Simulation summary

r²SCAN gives KSr3SbO6 in C2/c a unit cell volume (44 atoms) of 694.8 Å³.
HISS predicts that PuGe2 in P6/mmm (remark: not the ground state) has a unit cell volume (Z = 1) of 66.71 Å³.
r²SCAN+U+rVV10 gives TlCaMoCl6 in P-31c a unit cell volume (Z = 2) of 534.8 Å³.
LDA predicts that orthorhombic PtGe has a unit cell volume (Z = 4) of 126.5 Å³ and a volume per atom of 15.81 Å³.
GGA-PBEsol predicts that Mg4SiGe3N8 in P-4 has a unit cell volume of 183.3 Å³ and a number of formula units Z of 1.
GGA-PBEsol gives GaAl6 in C2/m a unit cell volume (14 atoms) of 229.9 Å³.
rigid-ion Morse (force field) gives ordered Sn0.5Si0.5O2 in P2 a unit cell volume of 265.6 Å³ and a number of atoms in the cell of 18.
r²SCAN gives BiMnIn2S6 in P-1 a unit cell volume of 481.2 Å³ and a number of formula units Z of 2.